[PBE+U] Ag3CrO3 in P42/mnm: volume of the unit cell = 402.4 Å³, number of formula units Z = 4
[r2SCAN+rVV10] Hg3Te2I2 in I213: cell volume (Z = 4) = 1001 Å³
[PBE] In7CCl12 in R-3: unit cell volume (hexagonal axes) = 1644 Å³, number of atoms in the cell = 60
[PBEsol] AgIn in C2/m: volume of the conventional unit cell = 80.31 Å³, number of atoms in the cell = 4
[PET-OMat-S (machine-learned potential)] CrWO6 in P4/mmm: cell volume V (8 atoms) = 110.3 Å³, volume per atom = 13.79 Å³
[r2SCAN+D4] SbF3 in I-43m: unit-cell volume = 651.2 Å³, number of formula units Z = 8
[PBEsol] IrV11 in Immm: unit cell volume = 310.5 Å³, number of atoms in the cell = 24
[PET-MAD-S 1.6 (machine-learned potential)] Na in P63/mmc: unit-cell volume = 75.63 Å³, number of atoms in the cell = 2